First-principles data

According to LDA, Sn2SiGe5 (space group #8) has a unit cell volume (16 atoms) of 384.5 Å³ and a volume per atom of 24.03 Å³.

At the PET-MAD-S 1.6 (machine-learned potential) level, GaAl4BAs6 (space group Cm) shows a cell volume of 510.5 Å³ and a number of formula units Z of 2.

At the PBEsol level, intermetallic TiNi3 (space group #139) shows a unit cell volume of 90.47 Å³ and a number of atoms in the cell of 8.

At the r2SCAN level, intermetallic Cu5Pd (space group #123) shows a volume of the conventional unit cell of 72.42 Å³, a number of atoms in the cell of 6 and a volume per atom of 12.07 Å³.

According to r²SCAN+U+rVV10, Ti7MnCaSr7O24 (space group #160) has a unit cell volume (hexagonal axes) of 1402 Å³ and a number of formula units Z of 3.

According to EDIP (force field), 14H-carborundum has a volume of the unit cell (28 atoms) of 290.6 Å³ and a volume per atom of 10.38 Å³.

According to PBE+U, the lutetium nickel phosphide LuNiP (space group #216) has a conventional cell volume (12 atoms) of 197.3 Å³.

At the PBE+U level, the rubidium iron vanadium oxide Rb5Fe2VO6 (space group #122) shows a cell volume V (56 atoms) of 1180 Å³ and a volume per atom of 21.08 Å³.